Simulation summary

Task: estimate the HSE06+SOC result for ZnAlSbTe (R3m, No. 160).
Answer: Seebeck coefficient α at 900 K without doping -288 uV/K

Q: What does r2SCAN+SOC give for GaGeS (R-3m) (remark: The undoped crystal's own electrons and holes change the coefficient by 10 μV/K or more up to 10¹⁸ per cm³ at 600 K and up to 10¹⁹ at 900 K, and the second set's often at heavier doping and lower temperature too. Those values, of which some even have their sign reversed, hang on the gap, and on giving electrons and holes the same relaxation time. r2SCAN usually makes a gap too narrow. HSE06 gives these bands a gap of 0.67 eV)?
A: The S<sub>a</sub> (undoped, 300 K) is 56 uV/K, the S<sub>a</sub> (undoped, 900 K) is 1 uV/K, the intrinsic Seebeck coefficient along the c axis at 300 K is -659 uV/K, the intrinsic Seebeck coefficient along the c axis at 600 K is -392 uV/K and the intrinsic Seebeck coefficient along the c axis at 900 K is -308 uV/K.

Task: estimate the HSE06+SOC result for BaAg2SiSeS3 (P1).
Answer: Seebeck coefficient along the maximum-conductivity direction at zero doping and T = 900 K -289 uV/K, 900 K undoped thermopower along the axis of second-highest σ -182 uV/K and 900 K undoped thermopower along the axis of third-highest σ -208 uV/K

Task: estimate the r2SCAN+SOC result for Ag<sub>2</sub>TeSe (Cm, No. 8) (remark: The undoped crystal's own electrons and holes change the coefficient by 10 μV/K or more up to 10²¹ per cm³ at 300 K, up to 10²¹ at 600 K and up to 10²¹ at 900 K, and the second set's often at heavier doping and lower temperature too. Those values, of which some even have their sign reversed, hang on the overlap, and on giving electrons and holes the same relaxation time. r2SCAN can close a real gap. HSE06 gives these bands no gap).
Answer: 300 K undoped thermopower along the axis of third-highest σ 5 uV/K, 600 K undoped thermopower along the axis of third-highest σ 13 uV/K and 900 K undoped thermopower along the axis of third-highest σ 25 uV/K

Task: estimate the r2SCAN+SOC result for Au<sub>3</sub>AsS<sub>3</sub> (R3c, No. 161).
Answer: Seebeck coefficient α at 900 K without doping -920 uV/K

Task: estimate the r2SCAN+SOC result for CsSb<sub>2</sub>S<sub>4</sub> (P-1, No. 2).
Answer: Seebeck coefficient along the maximum-conductivity direction at zero doping and T = 900 K -634 uV/K and 900 K undoped thermopower along the axis of second-highest σ 216 uV/K

Q: What does r2SCAN+SOC give for AgZn<sub>2</sub>AlSe<sub>4</sub> (I-42m, No. 121)?
A: The S<sub>a</sub> (undoped, 900 K) is -743 uV/K and the intrinsic Seebeck coefficient along the c axis at 900 K is -731 uV/K.

Task: estimate the r2SCAN+SOC result for SiB<sub>3</sub> (Imma, No. 74).
Answer: Seebeck coefficient α at 900 K without doping -147 uV/K

Q: What does r2SCAN+SOC give for Li<sub>8</sub>Pb<sub>3</sub> (R-3m, No. 166) (remark: The undoped crystal's own electrons and holes change the coefficient by 10 μV/K or more up to 10²⁰ per cm³ at 300 K, up to 10²¹ at 600 K and up to 10²¹ at 900 K, and the second set's often at heavier doping and lower temperature too. Those values hang on the overlap, and on giving electrons and holes the same relaxation time. r2SCAN can close a real gap. HSE06 gives these bands no gap)?
A: The Seebeck coefficient α at 300 K without doping is 2 uV/K, the Seebeck coefficient α at 600 K without doping is 4 uV/K and the Seebeck coefficient α at 900 K without doping is 6 uV/K.

Task: estimate the HSE06+SOC result for Sr2Ca2As2O (I4/mmm).
Answer: S<sub>a</sub> (undoped, 900 K) -375 uV/K and intrinsic Seebeck coefficient along the c axis at 900 K -532 uV/K

Q: What does r2SCAN+SOC give for CuAuIn<sub>2</sub>Se<sub>4</sub> (I-42m, No. 121) (remark: The undoped crystal's own electrons and holes change the coefficient by 10 μV/K or more up to 10¹⁹ per cm³ at 300 K, up to 10²⁰ at 600 K and up to 10²⁰ at 900 K, and the second set's often at heavier doping and lower temperature too. Those values, of which some even have their sign reversed, hang on the gap, and on giving electrons and holes the same relaxation time. r2SCAN usually makes a gap too narrow. HSE06 gives these bands a gap of 0.22 eV)?
A: The S<sub>a</sub> (undoped, 300 K) is -37 uV/K, the S<sub>a</sub> (undoped, 600 K) is -23 uV/K, the S<sub>a</sub> (undoped, 900 K) is -18 uV/K, the intrinsic Seebeck coefficient along the c axis at 300 K is -52 uV/K, the intrinsic Seebeck coefficient along the c axis at 600 K is -41 uV/K and the intrinsic Seebeck coefficient along the c axis at 900 K is -42 uV/K.

Q: What does r2SCAN+SOC give for TiS<sub>2</sub> (P6<sub>3</sub>mc, No. 186) (remark: The undoped crystal's own electrons and holes change the coefficient by 10 μV/K or more up to 10¹⁸ per cm³ at 300 K, up to 10²⁰ at 600 K and up to 10²⁰ at 900 K, and the second set's often at heavier doping and lower temperature too. Those values hang on the gap, and on giving electrons and holes the same relaxation time. r2SCAN usually makes a gap too narrow. HSE06 gives these bands a gap of 0.68 eV)?
A: The Seebeck coefficient α at 300 K without doping is 154 uV/K, the Seebeck coefficient α at 600 K without doping is 86 uV/K and the Seebeck coefficient α at 900 K without doping is 60 uV/K.

Q: What does HSE06+SOC give for CaBi<sub>2</sub>O<sub>5</sub> (Cmcm, No. 63)?
A: The Seebeck tensor component S<sub>bb</sub> at 900 K without doping is 18 uV/K.

Task: estimate the HSE06+SOC result for HgZnSe<sub>2</sub> (I-42d, No. 122).
Answer: Seebeck coefficient α at 600 K without doping -591 uV/K and Seebeck coefficient α at 900 K without doping -385 uV/K

Task: estimate the r2SCAN+SOC result for K<sub>2</sub>PdP<sub>2</sub> (Cmcm, No. 63) (remark: The undoped crystal's own electrons and holes change the coefficient by 10 μV/K or more up to 10¹⁸ per cm³ at 900 K, and the second set's often at heavier doping and lower temperature too. Those values hang on the gap, and on giving electrons and holes the same relaxation time. r2SCAN usually makes a gap too narrow. HSE06 gives these bands a gap of 1.77 eV).
Answer: S<sub>a</sub> (undoped, 600 K) -1089 uV/K, S<sub>a</sub> (undoped, 900 K) -751 uV/K, Seebeck tensor component S<sub>bb</sub> at 600 K without doping -706 uV/K, Seebeck tensor component S<sub>bb</sub> at 900 K without doping -548 uV/K, intrinsic Seebeck coefficient along the c axis at 600 K 940 uV/K and intrinsic Seebeck coefficient along the c axis at 900 K 653 uV/K

Task: estimate the HSE06+SOC result for Cu2ZnGeTe3S (Cm).
Answer: Seebeck coefficient α at 300 K without doping -101 uV/K, Seebeck coefficient α at 600 K without doping -82 uV/K and Seebeck coefficient α at 900 K without doping -67 uV/K